Q: What does r²SCAN+rVV10, averaged at 300 K give for CaAgP [P63/mmc]?
A: The direction-averaged hole mass is 0.169 m₀.